First-principles data

1. K2TiGeSe4 (Fddd): r²SCAN+rVV10 unit cell volume (Z = 8) 2011 Å³